Simulation summary

When Bi2GeLa5 (Pnma, no. 62) is calculated with r²SCAN+rVV10, the DOS(EF) is 0.62 per eV per atom.
We ran r2SCAN meta-GGA on Sc3Ni2In4 intermetallic (P-6, no. 174) and found that its DOS(EF) is 0.26 per eV per atom.
We ran r2SCAN meta-GGA on silver fluoride (Ag3F2) (I4/mmm, no. 139) and found that its DOS(EF) is 0.090 per eV per atom.
We ran r2SCAN meta-GGA on hafnium zinc germanide (Hf2ZnGe4) (Cmcm, no. 63) and found that its DOS(EF) is 0.20 per eV per atom.
When V6CrMn (Amm2) is calculated with r2SCAN meta-GGA, the DOS(EF) is 0.87 per eV per atom.
We ran r2SCAN meta-GGA on Cu2HfIn3NiZr2 (Amm2, no. 38) and found that its DOS(EF) is 0.41 per eV per atom.
When Sr2PtAuGa4 intermetallic (Amm2, no. 38) is calculated with r2SCAN meta-GGA, the DOS(EF) is 0.39 per eV per atom.
We ran r2SCAN meta-GGA on scandium copper silicide (Sc3Cu4Si2) (P-62m, no. 189) and found that its DOS(EF) is 0.48 per eV per atom.
When Sc6NbAl3 intermetallic (P21/m, no. 11) is calculated with r2SCAN meta-GGA, the DOS(EF) is 0.82 per eV per atom.
When BaF4ORh (Pbcm, no. 57) is calculated with r2SCAN meta-GGA, the DOS(EF) is 0.11 per eV per atom.
When AsPtS (P213, no. 198) is calculated with r2SCAN meta-GGA, the DOS(EF) is 0.54 per eV per atom.
When Pd3Pt2Cu3 intermetallic (Immm, no. 71) is calculated with r2SCAN meta-GGA, the DOS(EF) is 0.70 per eV per atom.
We ran r2SCAN meta-GGA on calcium indium silicide (Ca4In3Si) (Pmm2, no. 25) and found that its DOS(EF) is 0.49 per eV per atom.
We ran r2SCAN meta-GGA on Ba2Ag3AlSn4 intermetallic (P-4m2, no. 115) and found that its DOS(EF) is 0.41 per eV per atom.
We ran r2SCAN meta-GGA on Ti4RuCu intermetallic (P4/mmm, no. 123) and found that its DOS(EF) is 0.63 per eV per atom.
We ran r2SCAN meta-GGA on TiRuRhPt (Pmmm) and found that its DOS(EF) is 0.83 per eV per atom.